Computed values

Sr2MgAs2 in No. 72; r2SCAN+rVV10; E_hull 26 meV atom⁻¹; E_coh 3.62 eV per atom; mass per unit volume 4.12 g/cm³
Cs2MgZnCl6 in No. 166; r2SCAN+rVV10; E_hull 15 meV atom⁻¹; E_coh 3.39 eV per atom; mass per unit volume 3.63 g/cm³
NaErS2 in No. 166; r2SCAN meta-GGA (remark: 4f levels left out); E_hull 0.0 meV atom⁻¹; mass per unit volume 4.78 g/cm³
Rb4HoTm3Se8 in No. 166; r2SCAN+rVV10; E_hull 0.0 meV atom⁻¹; mass per unit volume 5.83 g/cm³
BaCu in No. 194; r2SCAN+rVV10; E_hull 0.0 meV atom⁻¹; E_coh 3.20 eV per atom; electronic DOS g(EF) 0.51 per eV per atom; mass per unit volume 4.79 g/cm³
HgAl2Po4 in No. 82; r2SCAN+rVV10; E_hull 0.0 meV atom⁻¹; E_coh 2.80 eV per atom; mass per unit volume 7.41 g/cm³; spin-orbit-corrected formation energy per atom -0.138 eV per atom
K2Li2IrO4 in No. 12; r2SCAN meta-GGA; E_hull 44 meV atom⁻¹; E_coh 4.13 eV per atom; mass per unit volume 5.36 g/cm³; spin-orbit-corrected formation energy per atom -1.546 eV per atom; cohesive energy Ec including the spin-orbit interaction 4.06 eV per atom
KScCl2F2 in No. 123; r2SCAN meta-GGA; E_hull 5 meV atom⁻¹; E_coh 4.75 eV per atom; mass per unit volume 2.37 g/cm³